First-principles data

crystal	symmetry	system	method	remark	result	measured
NiF3	R-3	-	PBE+U	-	computed band gap 1.04 eV	-
InGaSb2	P3m1	-	PBE+D3(BJ)	-	volume 32.3 Å^3/atom	-
PbBeMnO4	Pnma	-	r2SCAN+U	-	computed band gap 1.68 eV	-
PaOsSb	F-43m	-	PET-MAD, quasi-harmonic to first order (on a structure that the potential relaxed and DFT didn't)	-	mean linear thermal expansivity at room temperature calculated with a machine-learned force field (MLFF) 8.1 ×10⁻⁶ K⁻¹; average coefficient of linear thermal expansion between 300 and 1000 K from a machine-learned interatomic potential 8.2 ×10⁻⁶ K⁻¹; mean Grüneisen constant at room temperature using a machine-learned force field 1.89; axial thermal expansivity along a at room temperature using a machine-learned force field 8.1 ×10⁻⁶ K⁻¹; b-axis CTE at room temperature (ML potential) 8.1 ×10⁻⁶ K⁻¹; axial thermal expansivity (1/c)(dc/dT) at room temperature from an ML potential 8.1 ×10⁻⁶ K⁻¹	-
RbLi2Br3	Immm	-	r2SCAN+rVV10	-	crystallographic density Dx 3.49 g/cc; E_hull (compound itself excluded from the hull) 6 meV/atom; cohesive energy per atom 3.24 eV per atom	-
Th3ScPb3Bi	R3m	temperature: 300	PET-OMat, anharmonic (SCPH), static frequency at 300 K, on a structure that the potential relaxed and DFT didn't	-	static frequency of the lowest-lying zone-centre optic mode at room temperature by SCPH with a machine-learning interatomic potential 42 cm-1	-
Na₅LiBi₃	C2	-	r2SCAN meta-GGA	-	volume 28.0 Å^3/atom	-
Sb₂SeTe₂	R3m	two-dimensional structure, 3 monolayers	PET-OMat-S+D3(BJ) (machine-learned potential)	-	cleavage energy 0.42 J/m^2	-
AlBN₂	P3m1	-	DFT (PBEsol)	without LO-TO splitting	highest phonon wavenumber at q = 0 (without LO–TO splitting) 1020 cm-1	-
Heusler MgPd₂In	-	wavelength: 633, thickness: 10	DFT (PBEsol)	-	yellowness (b*) 24; C*ab 26; flat-surface solar absorptance 26 %; visible light transmission (VLT) at 10 nm film thickness 59 %; energy width of the hyperbolic regime 0.00 eV; reflectance contrast between polarisations at 633 nm 0 points	-
tetragonal rutile SnO₂	-	-	mBJ	-	computed band gap 2.56 eV	band gap = 3.5 eV (rutile)
LaB₂C₄	Cc	-	DFT (PBEsol)	-	formation energy from the elements -0.28 eV per atom	-
TiNiGeSb	P4/nmm	-	r2SCAN+rVV10	the magnetic order is undecided	magnetization M 0.00 μ_B/atom	-
rock-salt CrN	-	element: Cr	r2SCAN+U+V (U and V by linear response)	-	largest atomic magnetic moment from r²SCAN+U+V 2.56 μ_B	-
Ba₃Ti₂SnO₉	P4/mmm	at 12 GPa	r2SCAN meta-GGA	-	CBM effective mass 0.67 m0	-
In₂AlP₂As	P3m1	-	MACE-MPA-0 (machine-learned potential)	-	formation energy from the elements -0.32 eV per atom	-
Ta₂Mo₂CN	I4̄m2	-	DFT (PBEsol)	-	minimum optical phonon frequency ω_min at the Γ point (imaginary modes negative) 147.3 cm-1; phonon-limited basal-plane resistivity at room temperature 28.08 μΩ cm; phonon-limited resistivity along the c axis at room temperature 27.74 μΩ cm; e-ph coupling constant 0.470; electron mean free path at room temperature 4.665 nm	-
Mg₃As₂	Pn3̄m	biaxially strained by +1.6% in the (001) plane	DFT-LDA	-	minimum optical phonon frequency ω_min at the Γ point (imaginary modes negative) -57.81 cm-1	-
AgCdTlP4	I-4m2	element: Tl	a learned potential, harmonic, on a structure that the potential relaxed and DFT didn't	-	lowest Γ-point optical phonon frequency from a machine-learned potential (negative if imaginary) -28 cm-1; MLIP highest zone-center phonon frequency without the non-analytical correction 486 cm-1; lowest cell-doubling zone-boundary phonon frequency (MLIP, imaginary modes shown as negative) -23 cm-1; wavenumber of the largest imaginary mode from a machine-learned force field (written as negative, 0 if absent) -28 cm-1; maximum phonon frequency (machine-learning potential) 486 cm-1	-
TaCo	Pm3̄m	-	r2SCAN meta-GGA	-	crystallographic density Dx 13.75 g/cc; E_hull (compound itself excluded from the hull) -59 meV/atom; cohesive energy per atom 6.55 eV per atom; N(EF) 0.28 per eV per atom	-
Fe3Si	Pm-3m	-	r2SCAN meta-GGA	-	bulk modulus K 168 GPa	-
AgHgPb4	I422	-	r2SCAN meta-GGA	-	crystallographic density Dx 11.41 g/cc; cohesive energy per atom 2.40 eV per atom; N(EF) 0.443 per eV per atom	-
ScRuSi	P6̄2m	-	r2SCAN+rVV10, from the Fermi surface	-	mean plasma frequency 2.45 eV	-
TaVO₄	Pnc2	-	r2SCAN+rVV10	-	volume 10.8 Å^3/atom	-